Calculated properties

* Zn5Ga3 in I-4m2: DFT (r2SCAN) energy above the hull (EAH) 83 meV per atom, atomization energy per atom 1.90 eV per atom, N(E<sub>F</sub>) 0.27 per eV per atom, Sommerfeld parameter γ from the bare DOS at E<sub>F</sub> 5.12 mJ/(mol K²), ρ<sub>calc</sub> 7.21 g cm⁻³
* Ca2Au7Zn12 in P-3: DFT (r2SCAN) energy above the hull (EAH) 31 meV per atom, atomization energy per atom 2.52 eV per atom, N(E<sub>F</sub>) 0.31 per eV per atom, Sommerfeld parameter γ from the bare DOS at E<sub>F</sub> 15.3 mJ/(mol K²), ρ<sub>calc</sub> 9.77 g cm⁻³, formation energy with SOC -0.352 eV per atom
* In<sub>2</sub>Se in Pnnm: r²SCAN+rVV10 energy above the hull (EAH) 124 meV per atom, atomization energy per atom 2.98 eV per atom, N(E<sub>F</sub>) 0.33 per eV per atom, Sommerfeld parameter γ from the bare DOS at E<sub>F</sub> 2.34 mJ/(mol K²), ρ<sub>calc</sub> 6.15 g cm⁻³ [lab value: In2Se (phase not stated): density 6.17 g/cm³]
* Co4Ni15Pd in P4/mmm: DFT (r2SCAN) energy above the hull (EAH) 29 meV per atom, atomization energy per atom 4.62 eV per atom, N(E<sub>F</sub>) 1.04 per eV per atom, Sommerfeld parameter γ from the bare DOS at E<sub>F</sub> 49.0 mJ/(mol K²), ρ<sub>calc</sub> 9.35 g cm⁻³
* C<sub>10</sub>H<sub>8</sub>BrS<sub>8</sub> in C2/c: r²SCAN+rVV10 energy above the hull (EAH) 196 meV per atom, atomization energy per atom 4.42 eV per atom, N(E<sub>F</sub>) 0.06 per eV per atom, Sommerfeld parameter γ from the bare DOS at E<sub>F</sub> 4.0 mJ/(mol K²), ρ<sub>calc</sub> 2.06 g cm⁻³
* CaMg<sub>2</sub>Au<sub>2</sub>In<sub>2</sub> in R-3m: DFT (r2SCAN) energy above the hull (EAH) 73 meV per atom, atomization energy per atom 2.98 eV per atom, N(E<sub>F</sub>) 0.36 per eV per atom, Sommerfeld parameter γ from the bare DOS at E<sub>F</sub> 5.88 mJ/(mol K²), ρ<sub>calc</sub> 7.44 g cm⁻³, formation energy with SOC -0.551 eV per atom
* CaIrIn<sub>2</sub> in Cmcm: DFT (r2SCAN) energy above the hull (EAH) 0.0 meV per atom, atomization energy per atom 4.06 eV per atom, N(E<sub>F</sub>) 0.49 per eV per atom, Sommerfeld parameter γ from the bare DOS at E<sub>F</sub> 4.56 mJ/(mol K²), ρ<sub>calc</sub> 8.58 g cm⁻³, formation energy with SOC -0.547 eV per atom
* HfZrO in P3m1: DFT (r2SCAN) energy above the hull (EAH) 72 meV per atom, atomization energy per atom 6.85 eV per atom, N(E<sub>F</sub>) 0.24 per eV per atom, Sommerfeld parameter γ from the bare DOS at E<sub>F</sub> 1.71 mJ/(mol K²), ρ<sub>calc</sub> 10.08 g cm⁻³, formation energy with SOC -1.884 eV per atom
* Ta<sub>3</sub>Te<sub>4</sub>Se<sub>2</sub> in C2/m: r²SCAN+rVV10 energy above the hull (EAH) 9 meV per atom, atomization energy per atom 5.08 eV per atom, N(E<sub>F</sub>) 0.34 per eV per atom, Sommerfeld parameter γ from the bare DOS at E<sub>F</sub> 7.29 mJ/(mol K²), ρ<sub>calc</sub> 8.81 g cm⁻³, formation energy with SOC -0.587 eV per atom
* HfTaNb<sub>2</sub>C<sub>4</sub> in P2/m: DFT (r2SCAN) energy above the hull (EAH) 10 meV per atom, atomization energy per atom 7.98 eV per atom, N(E<sub>F</sub>) 0.33 per eV per atom, Sommerfeld parameter γ from the bare DOS at E<sub>F</sub> 6.16 mJ/(mol K²), ρ<sub>calc</sub> 10.73 g cm⁻³, formation energy with SOC -0.775 eV per atom
* Ca6Bi2PS in P21/c: r²SCAN+rVV10 energy above the hull (EAH) 95 meV per atom, atomization energy per atom 3.82 eV per atom, N(E<sub>F</sub>) 0.27 per eV per atom, Sommerfeld parameter γ from the bare DOS at E<sub>F</sub> 6.5 mJ/(mol K²), ρ<sub>calc</sub> 3.97 g cm⁻³, formation energy with SOC -1.306 eV per atom
* double perovskite La<sub>2</sub>CoIrO<sub>6</sub>: DFT (r2SCAN) energy above the hull (EAH) 26 meV per atom, atomization energy per atom 6.08 eV per atom, N(E<sub>F</sub>) 0.20 per eV per atom, Sommerfeld parameter γ from the bare DOS at E<sub>F</sub> 4.8 mJ/(mol K²), ρ<sub>calc</sub> 8.34 g cm⁻³, formation energy with SOC -2.421 eV per atom
* Ba<sub>8</sub>Pd<sub>5</sub>Pt in I-4: DFT (r2SCAN) energy above the hull (EAH) 27 meV per atom, atomization energy per atom 3.60 eV per atom, N(E<sub>F</sub>) 0.42 per eV per atom, Sommerfeld parameter γ from the bare DOS at E<sub>F</sub> 13.9 mJ/(mol K²), ρ<sub>calc</sub> 6.47 g cm⁻³, formation energy with SOC -0.547 eV per atom
* Hf<sub>2</sub>Pd<sub>2</sub>Ge in P4/mbm: DFT (r2SCAN) energy above the hull (EAH) 247 meV per atom, atomization energy per atom 5.54 eV per atom, N(E<sub>F</sub>) 0.34 per eV per atom, Sommerfeld parameter γ from the bare DOS at E<sub>F</sub> 4.05 mJ/(mol K²), ρ<sub>calc</sub> 11.82 g cm⁻³, formation energy with SOC -0.581 eV per atom
* NiRh3 in I4/mmm: DFT (r2SCAN) energy above the hull (EAH) 16 meV per atom, atomization energy per atom 5.23 eV per atom, N(E<sub>F</sub>) 1.05 per eV per atom, Sommerfeld parameter γ from the bare DOS at E<sub>F</sub> 9.92 mJ/(mol K²), ρ<sub>calc</sub> 11.67 g cm⁻³
* CaMnPdGe<sub>2</sub> in I-4m2: DFT (r2SCAN) energy above the hull (EAH) 0.0 meV per atom, atomization energy per atom 4.07 eV per atom, N(E<sub>F</sub>) 0.30 per eV per atom, Sommerfeld parameter γ from the bare DOS at E<sub>F</sub> 3.50 mJ/(mol K²), ρ<sub>calc</sub> 6.20 g cm⁻³
* Nb4MnPt5 in P4/mmm: DFT (r2SCAN) energy above the hull (EAH) 3 meV per atom, atomization energy per atom 6.45 eV per atom, N(E<sub>F</sub>) 0.42 per eV per atom, Sommerfeld parameter γ from the bare DOS at E<sub>F</sub> 9.9 mJ/(mol K²), ρ<sub>calc</sub> 14.67 g cm⁻³, formation energy with SOC -0.708 eV per atom
* MgCrRh<sub>4</sub>In<sub>2</sub> in P4/mmm: DFT (r2SCAN) energy above the hull (EAH) 18 meV per atom, atomization energy per atom 4.44 eV per atom, N(E<sub>F</sub>) 0.63 per eV per atom, Sommerfeld parameter γ from the bare DOS at E<sub>F</sub> 11.92 mJ/(mol K²), ρ<sub>calc</sub> 9.70 g cm⁻³
* YSc<sub>2</sub>CuAl<sub>3</sub>Ge<sub>2</sub> in Amm2: DFT (r2SCAN) energy above the hull (EAH) 9 meV per atom, atomization energy per atom 4.54 eV per atom, N(E<sub>F</sub>) 0.41 per eV per atom, Sommerfeld parameter γ from the bare DOS at E<sub>F</sub> 8.73 mJ/(mol K²), ρ<sub>calc</sub> 4.81 g cm⁻³
* PdPtCu in I4mm: DFT (r2SCAN) energy above the hull (EAH) 23 meV per atom, atomization energy per atom 4.66 eV per atom, N(E<sub>F</sub>) 1.15 per eV per atom, Sommerfeld parameter γ from the bare DOS at E<sub>F</sub> 8.10 mJ/(mol K²), ρ<sub>calc</sub> 14.5 g cm⁻³, formation energy with SOC -0.106 eV per atom
* Y<sub>7</sub>SbAs<sub>5</sub> in Cmcm: r²SCAN+rVV10 energy above the hull (EAH) 7 meV per atom, atomization energy per atom 5.36 eV per atom, N(E<sub>F</sub>) 0.28 per eV per atom, Sommerfeld parameter γ from the bare DOS at E<sub>F</sub> 8.7 mJ/(mol K²), ρ<sub>calc</sub> 5.52 g cm⁻³, formation energy with SOC -1.632 eV per atom
* ZrPd<sub>2</sub>Al<sub>5</sub> in I4/mmm: DFT (r2SCAN) energy above the hull (EAH) 0.0 meV per atom, atomization energy per atom 4.72 eV per atom, N(E<sub>F</sub>) 0.18 per eV per atom, Sommerfeld parameter γ from the bare DOS at E<sub>F</sub> 3.44 mJ/(mol K²), ρ<sub>calc</sub> 5.78 g cm⁻³
* Sc<sub>6</sub>IrSe<sub>2</sub> in P-62m: DFT (r2SCAN) energy above the hull (EAH) 96 meV per atom, atomization energy per atom 5.07 eV per atom, N(E<sub>F</sub>) 0.93 per eV per atom, Sommerfeld parameter γ from the bare DOS at E<sub>F</sub> 19.80 mJ/(mol K²), ρ<sub>calc</sub> 5.70 g cm⁻³, formation energy with SOC -1.029 eV per atom
* HfIr<sub>2</sub>Si<sub>2</sub> in I4/mmm: DFT (r2SCAN) energy above the hull (EAH) 82 meV per atom, atomization energy per atom 6.90 eV per atom, N(E<sub>F</sub>) 0.29 per eV per atom, Sommerfeld parameter γ from the bare DOS at E<sub>F</sub> 3.45 mJ/(mol K²), ρ<sub>calc</sub> 13.43 g cm⁻³, formation energy with SOC -0.887 eV per atom
* ScZr6Zn2 in C2/m: DFT (r2SCAN) energy above the hull (EAH) 65 meV per atom, atomization energy per atom 4.67 eV per atom, N(E<sub>F</sub>) 0.88 per eV per atom, Sommerfeld parameter γ from the bare DOS at E<sub>F</sub> 18.72 mJ/(mol K²), ρ<sub>calc</sub> 6.23 g cm⁻³
* LaPd<sub>4</sub>In<sub>2</sub>Al in R-3m: DFT (r2SCAN) energy above the hull (EAH) 76 meV per atom, atomization energy per atom 4.34 eV per atom, N(E<sub>F</sub>) 0.49 per eV per atom, Sommerfeld parameter γ from the bare DOS at E<sub>F</sub> 9.12 mJ/(mol K²), ρ<sub>calc</sub> 8.80 g cm⁻³
* Sr<sub>3</sub>Pd<sub>3</sub>Sn in Cmcm: DFT (r2SCAN) energy above the hull (EAH) 47 meV per atom, atomization energy per atom 3.68 eV per atom, N(E<sub>F</sub>) 0.50 per eV per atom, Sommerfeld parameter γ from the bare DOS at E<sub>F</sub> 8.26 mJ/(mol K²), ρ<sub>calc</sub> 6.31 g cm⁻³, formation energy with SOC -0.685 eV per atom
* La<sub>8</sub>Sb<sub>3</sub>Te<sub>4</sub>Se in R-3m: r²SCAN+rVV10 energy above the hull (EAH) 10 meV per atom, atomization energy per atom 5.23 eV per atom, N(E<sub>F</sub>) 0.46 per eV per atom, Sommerfeld parameter γ from the bare DOS at E<sub>F</sub> 17.4 mJ/(mol K²), ρ<sub>calc</sub> 6.41 g cm⁻³, formation energy with SOC -1.798 eV per atom
* ZrPd<sub>6</sub>Cu in P4/mmm: DFT (r2SCAN) energy above the hull (EAH) 21 meV per atom, atomization energy per atom 4.75 eV per atom, N(E<sub>F</sub>) 0.65 per eV per atom, Sommerfeld parameter γ from the bare DOS at E<sub>F</sub> 12.32 mJ/(mol K²), ρ<sub>calc</sub> 10.87 g cm⁻³
* Ta<sub>3</sub>Nb<sub>4</sub>Pd in Pmmm: DFT (r2SCAN) energy above the hull (EAH) 58 meV per atom, atomization energy per atom 6.77 eV per atom, N(E<sub>F</sub>) 0.89 per eV per atom, Sommerfeld parameter γ from the bare DOS at E<sub>F</sub> 16.72 mJ/(mol K²), ρ<sub>calc</sub> 12.04 g cm⁻³, formation energy with SOC -0.061 eV per atom
* Ba<sub>4</sub>Zn<sub>3</sub> in I4/mmm: r²SCAN+rVV10 energy above the hull (EAH) 93 meV per atom, atomization energy per atom 2.07 eV per atom, N(E<sub>F</sub>) 0.66 per eV per atom, Sommerfeld parameter γ from the bare DOS at E<sub>F</sub> 10.92 mJ/(mol K²), ρ<sub>calc</sub> 4.57 g cm⁻³
* TiV<sub>2</sub>Mo<sub>5</sub> in I4/mmm: DFT (r2SCAN) energy above the hull (EAH) 45 meV per atom, atomization energy per atom 5.37 eV per atom, N(E<sub>F</sub>) 0.71 per eV per atom, Sommerfeld parameter γ from the bare DOS at E<sub>F</sub> 13.36 mJ/(mol K²), ρ<sub>calc</sub> 8.75 g cm⁻³